monoclinic HfO2, Ta-Al pair (Ta_Hf–Al_Hf); PBE0 (remark: the host may rearrange around Al_Hf–Ta_Hf(+2); the host may rearrange around Al_Hf(+1)); association energy (positive if bound) for (Al_Hf-Ta_Hf)^{2+} formed from Al_Hf^{+} + Ta_Hf^{+}: -0.07 eV
YBO3 (R-3c), at 300 K; r2SCAN; 50% thermal conductivity accumulation frequency at 100 nm grain size: 99 cm^-1; 90% thermal conductivity accumulation frequency at 100 nm grain size: 212 cm^-1
wurtzite GaN (P63mc), B on Ga's site next to interstitial F; HSE06 (remark: B_Ga–F_i can rearrange into a lower defect; F_i can rearrange into a lower defect); association energy (positive if bound) for EF at midgap: 0.35 eV; association energy (positive if bound) for EF at the CBM: 0.12 eV; association energy (positive if bound) for neutral pair from neutral constituents: 1.27 eV
perovskite CaSnO3, hole transport; r2SCAN+SOC; thermopower S with 1e+18 carriers/cm³ at 900 K: 882 μV K⁻¹; thermopower S with 1e+19 carriers/cm³ at 900 K: 684 μV K⁻¹; thermopower S with 1e+20 carriers/cm³ at 900 K: 486 μV K⁻¹; thermopower S with 1e+21 carriers/cm³ at 900 K: 291 μV K⁻¹